Computed values

Measurements on PuI3 (Cmcm) find a density of 6.92 g/cm³ and a formation enthalpy of -556 kJ/mol.
Task: estimate the r2SCAN+rVV10 result for PuI$_{3}$ (Cmcm).
Answer: E_above_hull 0.0 meV per atom, cohesive energy 3.44 eV per atom, density 6.93 g cm⁻³ and formation enthalpy with spin-orbit coupling -1.382 eV per atom

Q: What does r2SCAN give for a dilute Pt solute in delta-WN (P$\bar{6}$m2) (remark: it replaces W)?
A: The ΔH$_{sol}$ at saturation is 1.70 eV and the volume difference relative to the pure host is 4.3 Å³ per solute atom.

Task: estimate the r2SCAN result for Ba$_{2}$La$_{2}$O$_{5}$ (101) (Pnma).
Answer: E$_{surf}$ 0.7 J/m²

Task: estimate the r2SCAN+rVV10 result for the VRh$_{3}$ (100)/magnesium silicon arsenide (001) interface (remark: this method failed a lab check: work of separation).
Answer: work of separation per unit area 3.26 J/m²

Q: What does r2SCAN give for Sr$_{4}$PtAu$_{3}$ (Pmm2)?
A: The mean Sr Bader volume is 20.6 Å^3, the mean Pt Bader volume is 36.7 Å^3 and the mean Au Bader volume is 36.7 Å^3.

Q: What does HISS give for MoWAu10 (C2/m)?
A: The average volume per atom is 18 Å³ per atom.

Task: estimate the r2SCAN result for Ca diffusing interstitially in WSe$_{2}$ (P6$_{3}$/mmc) (bulk 2H, q = +2) (remark: r2SCAN's barrier changed by -0.26 eV from the smaller supercell to the larger, so it may not be converged in the cell's size).
Answer: migration energy for two-dimensional diffusion in the (0 0 1) plane 1.50 eV

Task: estimate the r2SCAN result for TaNbPd$_{2}$B$_{2}$ (Amm2).
Answer: formation enthalpy -0.7 eV per atom

Q: What does r2SCANh give for Ga$_{4}$GeSe$_{4}$ (I$\bar{4}$) (remark: without LO-TO splitting)?
A: The highest phonon wavenumber at q = 0 (without LO–TO splitting) is 292 cm^-1.

Task: estimate the r2SCAN+rVV10 result for the TiRe (111)/tungsten trioxide (001) interface.
Answer: minimum atom–atom distance between film and substrate 2.01 Å and interface dipole (ID) -2.31 eV

Q: What does r2SCAN give for Hf2Pd2Cu2InAl (P-4m2)?
A: The 5d-projected local density of states at the Fermi level per eV per hafnium atom is 0.75, the 4d-projected local density of states at the Fermi level per eV per palladium atom is 0.17, the 3d-projected local density of states at the Fermi level per eV per copper atom is 0.13, the 5s-projected local density of states at the Fermi level per eV per indium atom is 0.015, the 5p-projected local density of states at the Fermi level per eV per indium atom is 0.21 and the 3p-projected local density of states at the Fermi level per eV per aluminum atom is 0.29.

Q: What does r2SCAN give for BaCa2MgZn4 (R-3m)?
A: The DOS at the Fermi level is 0.82 per eV per atom.

Q: What does HSE06 give for KSmS$_{2}$ (R$\bar{3}$m)?
A: The high-frequency relative permittivity is 4.41, the index of refraction is 2.10, the birefringence is 0.251, the below-bandgap Fresnel reflectance is 0.126 and the electronic contribution to the polarizability is 13.5 Å³ per formula unit.

Task: estimate the r2SCAN result for B20 CoSi (P213) (+1.2% uniaxial strain along [110]).
Answer: lowest Γ-point phonon frequency excluding acoustic modes (imaginary reported as negative) 200.7 cm^-1

Task: estimate the r2SCAN result for LaNi$_{2}$Cu$_{9}$ (I4$_{1}$/amd).
Answer: plasma frequency ω$_{p}$ 3.38 eV, v$_{F}$,rms 3.45 ×10⁵ m/s, λ × ρ$_{0}$ 16.0 ×10⁻¹⁶ Ω m², lowest Drude plasma frequency 3.30 eV, Drude plasma energy (maximum over directions) 3.54 eV and resistivity–mean free path product along the best axis 14.6 ×10⁻¹⁶ Ω m²

Q: What does r2SCAN-L give for TaWS$_{2}$Te$_{2}$ (P3m1) (remark: doubtful: it includes the strain energy of another functional's geometry)?
A: The formation enthalpy is -0.5 eV per atom.

Q: What does evGW0@r2SCAN give for B$_{2}$Cl$_{3}$I$_{3}$ (Pm) (pressurized to 1.5 GPa)?
A: The computed lowest direct band-gap energy E$_{dir}$ is 5.535 eV.

Q: What does r2SCAN give for Hf2CrSi2 (C2/m) (spins alternating (010) planes)?
A: The net spin moment is 0.0 μB/atom.

Q: What does r2SCAN give for Fe7Co (P2/m)?
A: The formation enthalpy is -0.1 eV per atom.

Q: What does r2SCAN give for SrCuZn3 (Cmcm)?
A: The ħω_p (intraband, unscreened) is 5.20 eV, the minimum unscreened plasma energy over polarizations is 4.56 eV, the first (lowest) plasmon energy is 11.03 eV, the localised surface plasmon Q factor (−ε$_{1}$/ε$_{2}$) for 633 nm light is 1.1, the solar-weighted absorptance of an optically thick sample is 25 % and the luminous transmittance of a 10 nm thick film is 28 %.

Task: estimate the r2SCAN+U shifted to the HSE06 gap result for LiMgCrF$_{6}$ (P$\bar{3}$1c).
Answer: refractive index for 589 nm light polarised normal to the c axis 1.50 and refractive index n$_{c}$ at 589 nm 1.48

Task: estimate the HSE06+SOC result for electrons in ScWN3 (P21/m).
Answer: maximum S²σ/τ at 300 K for abs(S) ≥ 100 μV/K 3.7 ×10¹⁰ W/(m K² s) and maximum S²σ/τ at 600 K for abs(S) ≥ 100 μV/K 20 ×10¹⁰ W/(m K² s)

Task: estimate the r2SCAN result for TbNi2Si2 (I4/mmm).
Answer: ħω_p (intraband, unscreened) 5.09 eV, minimum unscreened plasma energy over polarizations 4.60 eV, first (lowest) plasmon energy 16.95 eV, localised surface plasmon Q factor (−ε$_{1}$/ε$_{2}$) for 633 nm light 0.15, solar-weighted absorptance of an optically thick sample 43 % and luminous transmittance of a 10 nm thick film 44 %

Task: estimate the HSE06+SOC result for holes in wolframite-type GaTaO4 (P2/c).
Answer: maximum S²σ/τ at 300 K 32 ×10¹⁰ W/(m K² s), maximum S²σ/τ at 600 K 46 ×10¹⁰ W/(m K² s) and maximum S²σ/τ at 900 K 48 ×10¹⁰ W/(m K² s)

Task: estimate the r2SCAN result for NiPtSi$_{2}$ (P2$_{1}$/m).
Answer: one-dimensional rms displacement of Ni atoms at 298 K 0.075 Å, one-dimensional rms displacement of Pt atoms at 298 K 0.063 Å and one-dimensional rms displacement of Si atoms at 298 K 0.071 Å

Task: estimate the v2-sregTM result for TiCr$_{2}$NbO$_{8}$ (C222) (pressurized to 1.5 GPa).
Answer: electronic density of states near the Fermi level (within about 0.4 eV) 0.201 states/eV per atom, spin polarisation in the vicinity of the Fermi level 99.89 % and largest local magnetic moment (spin contribution) 2.384 Bohr magnetons

Q: What does r2SCAN+rVV10 give for ZrSnSeS$_{3}$ (Pmn2$_{1}$)?
A: The effective mass of electrons along the crystallographic b axis is 0.29 m0, the effective electron mass in the a direction is 0.48 m0 and the electron effective mass m$_{e}$* along the c direction is 6.1 m0.

Q: What does r2SCAN give for Ti$_{5}$AgGa$_{3}$ (P6$_{3}$/mcm)?
A: The modulus of rigidity is 67.1 GPa, the Young's modulus is 170 GPa, the lateral contraction ratio ν is 0.27, the density is 6.36 g cm⁻³, the bulk modulus (K) is 122 GPa and the universal anisotropy index (5G_V/G$_{R}$ + K$_{V}$/K$_{R}$ − 6) is 0.29.

Q: What does PBEsol give for Ti4C2GeCd (P-6m2)?
A: The formation enthalpy is -0.8 eV per atom.

Task: estimate the r2SCAN result for CsNa(BH4)2 (R-3m).
Answer: B–H nearest-neighbor distance 1.22 Å, Na–H nearest-neighbor distance 2.40 Å and Cs–H nearest-neighbor distance 3.05 Å

Task: estimate the HSE06+SOC result for holes in PbZrO$_{4}$ (I4$_{1}$md).
Answer: Seebeck coefficient α for a doping density of 1e+18/cm³ at 900 K 759 μV K⁻¹, Seebeck coefficient α for a doping density of 1e+19/cm³ at 900 K 561 μV K⁻¹, Seebeck coefficient α for a doping density of 1e+20/cm³ at 900 K 366 μV K⁻¹ and Seebeck coefficient α for a doping density of 1e+21/cm³ at 900 K 199 μV K⁻¹

Task: estimate the r2SCAN+rVV10 result for C$_{6}$H$_{2}$K$_{2}$N$_{2}$O$_{4}$ (Pnma).
Answer: C11 34.4 GPa, C12 13.5 GPa, C13 15.7 GPa, C22 121 GPa, C23 30.6 GPa and C33 62.1 GPa